Simulation summary

crystal; symmetry; case; functional; result
SeTeV; C2/m; -; r²SCAN+rVV10; "states at the Fermi level per eV per atom of its element (V 3d) 0.71; states at the Fermi level per eV per atom of its element (Te 5s) 0.005; states at the Fermi level per eV per atom of its element (Te 5p) 0.32; states at the Fermi level per eV per atom of its element (Se 4p) 0.11"
orthorhombic AgCNS; Pnnm; -; r²SCAN; static dielectric constant 7.4
F₆Fe₄O; P-1; -; HSE06; calculated least direct gap 3.13 eV
(1 0 1)-oriented chalcopyrite CuGaTe₂ surface; I-42d; Cu termination above Te, from the bulk band edges; HSE06; surface ionization energy 5.11 eV